orthorhombic intermetallic Sc5Tl2Bi2 (Cmce) | r2SCAN+rVV10 | unit cell volume: 886.7 Å³ | number of atoms in the cell: 36
tetragonal Cs4 Cu1 K1 O2 S1 (P4/mmm) | hybrid DFT (HSE06) | unit cell volume (Z = 1): 306.0 Å³
CuZn3O3 (Pm) | DFT (r2SCAN) | unit cell volume (70 atoms): 832.3 Å³
rhombohedral As1 B1 In1 P1 (R3m) | revPBE+D3 | unit cell volume (hexagonal axes): 230.4 Å³ | number of formula units Z: 3